Calculated properties

crystal & space group & theory & remark & magnetic moment per formula unit [μB] \\
\hline
SrIn$_{2}$(P$_{2}$S$_{6}$)$_{2}$ & P2 & r2SCAN+rVV10 & - & 0.00 \\
Li$_{4}$SrBi$_{2}$Te & P4/mmm & r2SCAN+rVV10 & - & 0.00 \\
Ti$_{3}$Mn$_{2}$Sb$_{3}$O & P6$_{3}$/mcm & r2SCAN & - & 0.00 \\
CaMnInCl$_{5}$ & C2/c & r2SCAN+U+rVV10 & - & 0.00 \\
LuGe$_{2}$ & Cmcm & r2SCAN & - & 0.00 \\
Mn$_{2}$Cu$_{3}$ & I4/mmm & PBEsol & not the ground state & 7.33 \\
chromium niobate & I-4m2 & PBEsol & - & 2.95 \\
Sb$_{12}$SiO$_{20}$ & I-4 & HSE06 & - & 0.00 \\
Zn$_{10}$As$_{2}$S$_{13}$ & Cm & r2SCAN+rVV10 & - & 0.00 \\
BaYGaTaN$_{3}$ & P2$_{1}$/m & PBEsol & - & 0.00 \\
Ti2VO5 & C2/c & HSE06 & - & 0.00 \\
Ruddlesden–Popper bilayer strontium ruthenate & I4/mmm & TPSS & - & 4.06 \\
Na$_{3}$Ce$_{3}$SnS$_{8}$ & R-3m & r2SCAN+rVV10 & - & 0.00 \\
M'-gadolinium tantalate & - & HSE06 & other calculations of this phase find no net moment & 7.00 \\
MnFeSi$_{2}$Te$_{2}$ & C2/m & r2SCAN & - & 5.11 \\
Bi$_{7}$Al$_{16}$TaSe$_{32}$ & I4 & HSEsol & the magnetic order is undecided & 2.00 \\
PaScBa$_2$O$_6$ & Fm$\bar{3}$m & PBE & - & 0.00 \\
KBe$_{4}$P$_{3}$ & P4/mmm & r2SCAN & - & 0.00 \\
VSnS$_{3}$Se & P2$_{1}$/m & PBE+D3(BJ) & another spin order may be lower & 0.82 \\
AgFe(SO$_{4}$)$_{2}$ & C2/m & r2SCAN+U & - & 0.00 \\
Re3Co3Pt2 & P-6m2 & LDA & another spin order may be lower & 2.09 \\
Ba$_{2}$ZrVO$_{6}$ & P4/mmm & PBE & another spin order may be lower & 1.0 \\
CuMn$_{2}$Ge$_{2}$O$_{6}$(OH)$_{4}$ & P2$_{1}$/c & r2SCAN & - & 0.00 \\
LiLa$_{2}$RuO$_{6}$ & P2$_{1}$/c & HISS & not the ground state & 3.0 \\